Calculated properties

Within vdW-DF-cx, a Pd_{V} center in inverse trirutile V₂WO₆ (1 of 8 replaced) is found to have a density of states within about 0.4 eV of the Fermi level of 0.483 states/eV per atom, a spin polarisation near the Fermi level of 73.54 %, a net spin moment of the cell of 11.42 μB and a largest spin moment on one atom of 1.635 μB.
Within r²SCAN with HSE06 band edges, a Ge_{P} center in Ir₂CaP₂ (No. 154) (at the chemical potential limit most favorable to the defect) is found to have a formation energy with Fermi level at valence band top (charge 0) of 0.58 eV and a formation energy with Fermi level at valence band top (charge -1) of 0.58 eV.
Within r²SCAN, CoP (Cmc21) is found to have a plasma frequency of 1.60 eV, a rms Fermi velocity of 1.64 ×10⁵ m/s, a resistivity times mean free path of 33.7 ×10⁻¹⁶ Ω m², a lowest plasma frequency of 1.19 eV, a highest plasma frequency of 1.89 eV and a resistivity times mean free path along best axis of 24.7 ×10⁻¹⁶ Ω m².
Within r²SCAN, Na5GaPb2 (P21/m) is found to have a mean Bader basin volume (Na) of 12.8 Å³, a mean Bader basin volume (Ga) of 42.4 Å³ and a mean Bader basin volume (Pb) of 71.3 Å³.
η-Ta₂N₃ (No. 62) was studied in HSE06, where its calculated band gap equals 0.00 eV.
Within r²SCAN, CdSnS2 (P4/mmm) is found to have a density of states within about 0.2 eV of the Fermi level of 0.158 states/eV per atom and a mean Fermi velocity of 6.885 10⁵ m/s.
Within PET-MAD, in a cluster expansion on structures that the potential relaxed and DFT didn't, Nb₂Au₃Cu₃Se₈ (No. 160) (pair: Au Cu) is found to have a share of antisites at 1000 K by a learned potential's cluster expansion of 50 % and an ordering energy by a learned potential's cluster expansion of -6 meV per atom.
zircon-type ytterbium orthovanadate (600 K) was studied in r²SCAN, where its cubic forces at classical thermal displacements percent of harmonic equals 19, its four phonon percent of heat carrying phonons scattering equals 20 and its tunnelling percent of conductivity equals 20.
PaNaK₂O₄ (No. 10) was studied in r²SCAN, where its energy above hull equals 13 meV/atom, its cohesive energy equals 5.26 eV/atom, its density equals 5.02 g/cm³ and its formation energy with spin-orbit coupling equals -2.703 eV/atom.
PuAcBa₂O₆ (No. 14) was studied in r²SCAN+U, where its energy above hull equals 0.0 meV/atom and its density equals 7.75 g/cm³.
Within r²SCAN+rVV10, R-3 Zn2SiO4(11-20) on R-3 ZnTiO3(10-14) is found to have a work of separation of 1.57 J/m², a shortest distance across of 1.90 Å and an interface dipole of 0.57 eV.
cadmium tin arsenide (No. 115) (+2.4% equibiaxial strain in (001)) was studied in PET-OMat-S (machine-learned potential), where its volume equals 30.0 Å³/atom.